Computed values

We ran DFT (r2SCAN) on Cu3PtSr2Sb4 [P-4m2] and found that its ρλ along the worst axis is 32.8 ×10⁻¹⁶ Ω m². We ran DFT (r2SCAN) on CoMg2Sc [P4mm] and found that its ρλ along the worst axis is 22.1 ×10⁻¹⁶ Ω m² and its spin polarization of the current is 47 %. We ran DFT (r2SCAN) on Au8Ga2Ge [C2/m] and found that its ρλ along the worst axis is 18.6 ×10⁻¹⁶ Ω m². When RuCoBaGe2 [I-4m2] is calculated with DFT (r2SCAN), the ρλ along the worst axis is 33.5 ×10⁻¹⁶ Ω m². When Nb5Ta6 [C2/m] is calculated with DFT (r2SCAN), the ρλ along the worst axis is 6.44 ×10⁻¹⁶ Ω m². We ran DFT (r2SCAN) on ScMg2 [C2/m] and found that its ρλ along the worst axis is 24.8 ×10⁻¹⁶ Ω m². When AlZn2Sc2 [P4/mbm] is calculated with DFT (r2SCAN), the ρλ along the worst axis is 18.4 ×10⁻¹⁶ Ω m². We ran DFT (r2SCAN) on ZnTi3C [C2/m] and found that its ρλ along the worst axis is 32.4 ×10⁻¹⁶ Ω m². We ran r2SCAN+rVV10 on Au2La5N2 [Ima2] and found that its ρλ along the worst axis is 63.4 ×10⁻¹⁶ Ω m². When HfTiPd4Zn2 [P4/mmm] is calculated with DFT (r2SCAN), the ρλ along the worst axis is 10.9 ×10⁻¹⁶ Ω m². We ran DFT (r2SCAN) on BiY5S4 [C2/m] and found that its ρλ along the worst axis is 29.2 ×10⁻¹⁶ Ω m². We ran DFT (r2SCAN) on SrPd2SnAs [P4/nmm] and found that its ρλ along the worst axis is 42.4 ×10⁻¹⁶ Ω m². We ran DFT (r2SCAN) on Al7Ni4La3 [C2/m] and found that its ρλ along the worst axis is 40.3 ×10⁻¹⁶ Ω m². We ran r2SCAN+rVV10 on CePb2Tl3Te6 [C2/m] and found that its ρλ along the worst axis is 71.8 ×10⁻¹⁶ Ω m². When Al9Ag2La3 [Immm] is calculated with DFT (r2SCAN), the ρλ along the worst axis is 31.0 ×10⁻¹⁶ Ω m². We ran DFT (r2SCAN) on Al4ZnAg8 [C2/m] and found that its ρλ along the worst axis is 12.6 ×10⁻¹⁶ Ω m². We ran DFT (r2SCAN) on Y4CaS4 [C2/m] and found that its ρλ along the worst axis is 31.9 ×10⁻¹⁶ Ω m². When Ba3PtAu [Cmmm] is calculated with DFT (r2SCAN), the ρλ along the worst axis is 45.6 ×10⁻¹⁶ Ω m². We ran DFT (r2SCAN) on Al3Pt4Y2 [Cmce] and found that its ρλ along the worst axis is 20.6 ×10⁻¹⁶ Ω m². We ran DFT (r2SCAN) on Cu8CaSb4 [I4/m] and found that its ρλ along the worst axis is 32.6 ×10⁻¹⁶ Ω m². When SnSrAs [P4/nmm] is calculated with r2SCAN+rVV10, the ρλ along the worst axis is 69.3 ×10⁻¹⁶ Ω m². We ran DFT (r2SCAN) on Tl2YEu [P4/mmm] and found that its ρλ along the worst axis is 21.3 ×10⁻¹⁶ Ω m² and its spin polarization of the current is -21 %. We ran DFT (r2SCAN) on ZrLaAs2 [R-3m] and found that its ρλ along the worst axis is 18.7 ×10⁻¹⁶ Ω m². When La4SiTe2Se [P2/m] is calculated with r2SCAN+rVV10, the ρλ along the worst axis is 34.3 ×10⁻¹⁶ Ω m². We ran DFT (r2SCAN) on Ga2Rh3Sr [P6/mmm] and found that its ρλ along the worst axis is 24.0 ×10⁻¹⁶ Ω m². We ran DFT (r2SCAN) on MgPtSn2 [Cmcm] and found that its ρλ along the worst axis is 21.3 ×10⁻¹⁶ Ω m². We ran DFT (r2SCAN) on Ga6Ag2Sr [Immm] and found that its ρλ along the worst axis is 21.8 ×10⁻¹⁶ Ω m². When Al4Pt3IrCa2 [P-4m2] is calculated with DFT (r2SCAN), the ρλ along the worst axis is 24.8 ×10⁻¹⁶ Ω m². When CuNiMg14 [Amm2] is calculated with DFT (r2SCAN), the ρλ along the worst axis is 16.2 ×10⁻¹⁶ Ω m². When AuYSrSi3 [Fmmm] is calculated with DFT (r2SCAN), the ρλ along the worst axis is 29.6 ×10⁻¹⁶ Ω m². When Pt6ThCe [P4/mmm] is calculated with DFT (r2SCAN), the ρλ along the worst axis is 44.4 ×10⁻¹⁶ Ω m². When Au4CaBa2Ge3 [P-4m2] is calculated with DFT (r2SCAN), the ρλ along the worst axis is 34.3 ×10⁻¹⁶ Ω m².